{"compound": "orthorhombic RbTl4Br2Cl3", "space_group": "No. 71", "method": "HSE", "computed bandgap energy [eV]": 3.31}
{"compound": "melt-quenched amorphous Se31.8S28.2Ge27Sb13", "method": "r2SCAN+D3", "remark": "a learned potential made the glass", "formation energy per atom (ΔE_f) [eV atom⁻¹]": -0.213}
{"compound": "hexagonal Bi(CO3)F", "space_group": "No. 189", "method": "r²SCAN", "number of 2p electrons per oxygen atom in filled states": 4.8, "O 2p-band center vs. VBM (occupied states) [eV]": -3.23, "number of 2p electrons per fluorine atom in filled states": 5.6, "F 2p-band center vs. VBM (occupied states) [eV]": -3.90}
{"compound": "monoclinic Nb5Mn4Pd", "space_group": "No. 12", "system": "double counting: fixed, bands: r2scan, kelvin: 600", "method": "r2SCAN+DMFT at 600 K with a fixed double counting", "share of the density of states projected onto magnetic ions at the poorer gap edge in dynamical mean-field theory (0 if there is no gap or a wide band sets it) [%]": 0.00}
{"compound": "hexagonal Sc4SiC2Bi", "space_group": "No. 187", "method": "r²SCAN", "elastic modulus c11 [GPa]": 201, "elastic modulus c12 [GPa]": 66.6, "elastic modulus c13 [GPa]": 48.8, "elastic modulus c33 [GPa]": 195, "elastic modulus c44 [GPa]": 55.9}
{"compound": "CsSmSiS4", "space_group": "P212121", "system": "Cs on Sm's site", "method": "r2SCAN+rVV10 with HSE06 band edges", "remark": "4f levels left out", "(-1/-2) defect level above the top of the valence band [eV]": 1.57, "(-1/-2) defect level below the bottom of the conduction band [eV]": 2.25}
{"compound": "Ni3Al", "space_group": "Pmmn", "system": "(001) surface, 4.3 Å film", "method": "HSEsol", "remark": "doubtful: it includes the strain energy of another functional's geometry", "surface energy γ [J/m2]": 2.25}
{"compound": "hexagonal LaRhGa", "space_group": "No. 189", "method": "r²SCAN", "shortest Rh–Ga distance [Å]": 2.66, "shortest La–Rh distance [Å]": 2.99}
{"compound": "triclinic CsYCuBr6", "space_group": "No. 1", "method": "r2SCAN+rVV10", "copper site moment [μ_B]": 0.50}
{"compound": "hexagonal TiFe6Ge6", "space_group": "No. 191", "method": "r2SCAN+DMFT at 600 K with a fixed double counting", "share of the density of states projected onto magnetic ions at the poorer gap edge in dynamical mean-field theory (0 if there is no gap or a wide band sets it) [%]": 0.00, "mean long-time local moment on iron in dynamical mean-field theory [μ_B]": 1.12}
{"compound": "triclinic Ga2Al3N2P3", "space_group": "No. 1", "system": "neutral gallium-site vacancy (next to 3 N and 1 P), 30-atom cell, chemical potentials of the pure elements", "method": "SevenNet-l3i5 (machine-learned potential)", "formation energy E_f [eV]": 2.04}
{"compound": "rhombohedral Li2Ca2MgSn2Te6", "space_group": "No. 160", "method": "r2SCAN+rVV10", "theoretical density [g/cc]": 4.96, "E_compound − E_competing phases [meV/atom]": 28, "cohesive energy (E_coh) [eV atom⁻¹]": 3.50}
{"compound": "tetragonal Nb2Co2SiGe", "space_group": "No. 115", "method": "HSE", "atomic volume [Å^3/atom]": 14.6}
{"compound": "orthorhombic BaVN3", "space_group": "No. 63", "system": "at a pressure of 16 GPa", "method": "HSE", "atomic volume [Å^3/atom]": 13.6}
{"compound": "monoclinic C14H16Ag2F6N6O8S2", "space_group": "No. 12", "method": "r2SCAN+rVV10", "formation energy per atom [eV atom⁻¹]": -0.56}
{"compound": "film of monoclinic Ir4Si5(100) on orthorhombic BaPdS2(110)", "method": "r2SCAN+rVV10", "d_min (film–substrate) [Å]": 2.16, "interface dipole [eV]": 1.55}
{"compound": "tetragonal TaPd", "space_group": "No. 129", "system": "uniaxially strained by -0.8% along [100]", "method": "EAM (force field)", "lowest zone-center optical phonon frequency (negative if imaginary) [cm⁻¹]": 113.4}
{"compound": "triclinic Li2FeW2O8", "space_group": "No. 2", "method": "HSE", "maximum absolute local magnetic moment on Fe (atomic-sphere integration) [μ_B]": 3.43}
{"compound": "monoclinic Li3CoFeO5", "space_group": "No. 12", "method": "r2SCAN+U", "atomic volume [Å^3/atom]": 8.3}
{"compound": "tetragonal Zr4NiCu", "space_group": "No. 97", "method": "r²SCAN", "zirconium electric field gradient (V_zz) [×10²¹ V/m²]": -7.33, "electric field gradient asymmetry η at the zirconium nucleus": 0.27, "magnitude of C_Q(Zr) [MHz]": 31.2, "highest ν_NQR(Zr) [MHz]": 9.22, "nickel electric field gradient (V_zz) [×10²¹ V/m²]": 0.30, "electric field gradient asymmetry η at the nickel nucleus": 0.00}
{"compound": "cubic Sc3Cu3Sb4", "space_group": "No. 220", "method": "r²SCAN", "shortest Cu–Sb distance [Å]": 2.58, "shortest Sc–Cu distance [Å]": 2.84}
{"compound": "orthorhombic Zr6IrCu5", "space_group": "No. 65", "method": "r²SCAN", "Drude plasma frequency [eV]": 3.37, "Fermi velocity v_F (rms) [×10⁵ m/s]": 3.00, "figure of merit ρ_0λ [×10⁻¹⁶ Ω m²]": 14.2, "lowest plasma frequency ω_p [eV]": 3.36, "maximum plasma energy ħω_p [eV]": 3.40, "ρ_0λ along the best axis [×10⁻¹⁶ Ω m²]": 14.2}
{"compound": "tetragonal RbZn4As2P", "space_group": "No. 123", "method": "r²SCAN", "computed lowest direct bandgap [eV]": 0.16}
{"compound": "monoclinic Ca2Mg3Ga", "space_group": "No. 8", "method": "r²SCAN", "real part of the dielectric function at 633 nm": -13, "Im(ε) at 633 nm": 12}